Simulation summary

r2SCAN+rVV10 gives IrWTe4 (space group Cm) an iridium 5d occupation number per atom of 7.9, a normalized first moment of the occupied Ir 5d projected density of states about the VBM of -3.66 eV, a tungsten 5d occupation number per atom of 5.1, a normalized first moment of the occupied W 5d projected density of states about the VBM of -2.96 eV, a tellurium 5s occupation number per atom of 1.8 and a normalized first moment of the occupied Te 5s projected density of states about the VBM of -11.91 eV.

r2SCAN+rVV10 predicts that C15H17NO (space group P21) has a carbon 2p occupation number per atom of 2.9, a normalized first moment of the occupied C 2p projected density of states about the VBM of -4.26 eV, a hydrogen 1s occupation number per atom of 0.8, a normalized first moment of the occupied H 1s projected density of states about the VBM of -5.41 eV, an oxygen 2p occupation number per atom of 4.6 and a normalized first moment of the occupied O 2p projected density of states about the VBM of -3.14 eV.